Computed values

Ni5Pd3O12 [R3, No. 146], start: r²SCAN by spin-polarised G0W0@r2SCAN → energy of the lowest unoccupied d state above the CBM (G0W0 from r2SCAN) 0.00 eV
Mn3Fe2Ge3O12 [Ia-3d] by r2SCAN+U → average QTAIM charge of Mn 1.59 e, average QTAIM charge of Fe 1.99 e, average QTAIM charge of Ge 2.42 e, average QTAIM charge of O -1.34 e
AgSbS2 [Pnma] by r²SCAN → calculated hydrostatic deformation potential of the lowest direct gap (dE/d ln V) -2.72 eV
YAgO3 [Pbcm, No. 57] by r²SCAN → stiffness coefficient c11 174 GPa, stiffness coefficient c12 96.1 GPa, stiffness coefficient c13 85.7 GPa, stiffness coefficient c22 137 GPa, stiffness coefficient c23 64.7 GPa, stiffness coefficient c33 334 GPa